| compound | space group | functional | result |
|---|---|---|---|
| In2Se3-oct/HfSeS vdW heterojunction | - | HSE06 with r2SCAN's spin-orbit shift | calculated band gap Eg of HfSeS 1.411 eV; calculated band gap Eg of In2Se3-oct 1.504 eV |
| potassium actinium tungsten oxide (KAcW2O8) | C2/m, no. 12 | DFT-r2SCAN | V/N 15.1 Å³/atom |
| Ba2Ge12O27Sr | C2, no. 5 | DFT-r2SCAN | number of electrons in occupied 5p states per Ba atom 5.9; centroid of the occupied Ba 5p PDOS (E_VBM = 0) -9.93 eV; number of electrons in occupied 4s states per Ge atom 0.6; centroid of the occupied Ge 4s PDOS (E_VBM = 0) -7.16 eV; number of electrons in occupied 4p states per Ge atom 1.0; centroid of the occupied Ge 4p PDOS (E_VBM = 0) -3.99 eV |
| CMnO3 | P2/c, no. 13 | r2SCAN+U | 1D u_rms(Mn) at 298 K 0.088 angstrom; 1D u_rms(C) at 298 K 0.082 angstrom; 1D u_rms(O) at 298 K 0.105 angstrom |